First-principles data

1. MoAu4 in I4/m: EAM (force field) cell volume V 171.7 Å³, number of atoms in the cell 10, volume per atom 17.17 Å³
2. BaCrRuH6 in P42/mmc: r2SCAN meta-GGA cell volume V (Z = 2) 243.4 Å³
3. chalcopyrite AuInS2: r2SCAN meta-GGA cell volume V (Z = 4) 385.9 Å³
4. SrScO2 in P21/m: r2SCAN meta-GGA cell volume V (16 atoms) 319.8 Å³, volume per atom 19.99 Å³